DFT results

r2SCAN run on rhombohedral ScB9N (R-3m) finished: cell volume per atom = 7.9 Å³ per atom
HSE06 run on rhombohedral Cs3Na3MgBr8 (R-3m) finished: calculated bandgap energy = 5.10 eV
r²SCAN+rVV10 run on CdTe0.625S0.375 (P63mc), random solid solution finished: cell volume per atom = 30.7 Å³ per atom
r²SCAN+U+rVV10 run on monoclinic KSrFeBr5 (C2/c) finished: heat of formation = -1.66 eV atom⁻¹
PBEsol+DMFT at 600 K with a fixed double counting, paramagnetic run on orthorhombic NbMnP (Pnma) finished: DMFT gap in the paramagnetic phase = 0.0 eV, DMFT quasiparticle mass enhancement m*/mb = 3.14, DMFT-calculated electronic heat capacity coefficient per f.u. = 39.9 mJ/(mol K²), highest DMFT-calculated instantaneous local moment along the quantization axis = 2.35 Bohr magnetons, maximum persistent local moment μ_loc (one Cartesian component, paramagnetic DMFT) = 1.44 Bohr magnetons
r²SCAN+D3(BJ) run on monoclinic TaNbO2I6 (Cm) (remark: doubtful) finished: electron band mass = 5.75 m_e
r2SCAN run on tetragonal LaCo2 (I41/amd) finished: density = 7.30 g/cm³, energy relative to the most stable decomposition products = 110 meV/atom, atomisation energy per atom = 4.40 eV atom⁻¹, DOS(EF) = 0.76 per eV per atom
r2SCAN run on trigonal SrPt6B4 (P-3m1) finished: cell volume per atom = 15.7 Å³ per atom
r²SCAN+U+rVV10 run on Cs3MnBr7 (P4/mbm) finished: first-neighbor distance r(Mn–Br) = 2.47 Å, first-neighbor distance r(Cs–Br) = 3.57 Å
r²SCAN+rVV10 run on R-3m Sb(0001) on R-3m Bi2Te3(0001) finished: shortest film–substrate distance = 3.58 Å, interface dipole potential step ΔV = -0.0171 eV
r²SCAN+rVV10 run on LiHI3 (P-1) finished: average Bader volume of Li = 4.3 Å³, average Bader volume of H = 6.8 Å³, average Bader volume of I = 47.4 Å³
r²SCAN+rVV10 run on Ag2PuBr6 (P21/c) finished: heat of formation = -1.06 eV atom⁻¹
r2SCAN run on tetragonal TiCuGe2 (P4/nmm) finished: absorption cross section per particle volume (C_abs/V) for a small sphere immersed in water, 400 to 700 nm = 11 μm²/μm³, absorption cross section per particle volume (C_abs/V) for a small sphere immersed in water, 700 to 1350 nm = 4.0 μm²/μm³
r2SCAN run on rhombohedral GaTiV3Se8 (R3m) finished: elastic modulus c11 = 116 GPa, elastic modulus c12 = 35.4 GPa, elastic modulus c13 = 31.2 GPa, elastic modulus c33 = 121 GPa, elastic modulus c44 = 33.9 GPa, elastic modulus c14 = 7.1 GPa
r²SCAN+rVV10 run on orthorhombic RbKAuAs (Ama2) finished: rubidium 4p occupation number per atom = 6.0, band center ε_4p − E_VBM of occupied Rb states = -12.03 eV, potassium 3p occupation number per atom = 6.0, band center ε_3p − E_VBM of occupied K states = -14.95 eV, gold 5d occupation number per atom = 9.7, band center ε_5d − E_VBM of occupied Au states = -3.80 eV
PET-MAD-S 1.6 (machine-learned potential) run on rhombohedral Al2AsSb (R3m) finished: lowest Γ-point phonon frequency excluding acoustic modes (imaginary reported as negative) = 61.59 cm⁻¹, mean phonon thermal conductivity κph at a temperature of 300 K = 38.27 W/m-K, lattice contribution to the thermal conductivity normal to the c axis at room temperature = 40.89 W/m-K, c-axis κ_lat at room temperature = 33.04 W/m-K, directionally averaged lattice thermal conductivity at room temperature without isotope scattering = 38.95 W/m-K
r²SCAN+rVV10 shifted to the HSE06 gap run on triclinic PdTeI2 (P-1) finished: calculated optical absorption onset relative to Eg = 0.65 eV, direct optical absorption onset E_onset at 10 μm⁻¹ = 1.34 eV, direct-transition absorption coefficient α(589 nm) = 55 per μm, ideal solar cell efficiency for a 0.5 μm thick absorber with direct absorption only = 10.6 %
r²SCAN+rVV10 run on Ba2IrN (I-42d) finished: heat of formation = -0.58 eV atom⁻¹
r²SCAN+U+rVV10 run on rhombohedral TlMn3I8 (R-3m) finished: Tl atomic magnetic moment μ(Tl) = -0.07 Bohr magnetons, Mn atomic magnetic moment μ(Mn) = 4.63 Bohr magnetons
r2SCAN run on monoclinic PtAg2Au (C2/m) finished: platinum 5d occupation number per atom = 9.2, band center ε_5d − EF of occupied Pt states = -2.51 eV, silver 4d occupation number per atom = 9.9, band center ε_4d − EF of occupied Ag states = -4.66 eV, gold 5d occupation number per atom = 9.7, band center ε_5d − EF of occupied Au states = -4.41 eV
optB88-vdW run on hexagonal MnS2 (P63mc) finished: total magnetic moment per atom = 0.94 μB per atom
a learned potential, on a structure that the potential relaxed and DFT didn't run on trigonal CrTiTe2 (P-3m1) finished: volume after relaxation with a machine-learning interatomic potential instead of DFT = 22.28 Å³ per atom, energy of formation ΔEf from a machine-learned interatomic potential at the geometry optimized with that potential rather than DFT = -0.459 eV atom⁻¹, ΔE_MLIP vs. competing phases (MLIP-relaxed, not DFT-relaxed) = 139 meV/atom
rev-vdW-DF2 run on orthorhombic Mn2Co3Al (Cmmm) (remark: doubtful: it includes the strain energy of another functional's geometry) finished: heat of formation = -0.22 eV atom⁻¹
PET-OMAD-S (machine-learned potential) run on tetragonal Ru3RhAl4 (I4/mmm) finished: lowest Γ-point phonon frequency excluding acoustic modes (imaginary reported as negative) = 146.3 cm⁻¹